First-principles data

According to r²SCAN, a neutral vacant Fe site in FeNiSnO4 [Imma, #74] (28-atom supercell, elemental reference states) (remark: doubtful) has a formation energy of 1.17 eV.